First-principles data

Task: estimate the r2SCAN meta-GGA result for Zr$_6$S [F222].
Answer: total spin moment 0.00 μB per formula unit

Task: estimate the HSE03 result for CrPt$_2$Pd [P4/mmm] (remark: other calculations of this phase find no net moment).
Answer: total spin moment 2.77 μB per formula unit

Task: estimate the r2SCAN meta-GGA result for MnAs [Fm-3m].
Answer: total spin moment 4.0 μB per formula unit

Q: What does r2SCAN meta-GGA give for Ba$_2$MgNb$_4$O$_9$ [P4/mmm]?
A: The total spin moment is 0.00 μB per formula unit.

Task: estimate the rVV10 result for CeNi2Al3 [P6/mmm].
Answer: total spin moment 0.00 μB per formula unit

Task: estimate the r2SCAN meta-GGA result for TlBiS$_2$ [R$\bar{3}$m].
Answer: total spin moment 0.00 μB per formula unit

Task: estimate the vdW-DF-cx result for NaZnBi [F$\bar{4}$3m].
Answer: total spin moment 0.00 μB per formula unit

Q: What does r2SCAN meta-GGA give for half-Heusler LiGaSn?
A: The total spin moment is 0.00 μB per formula unit.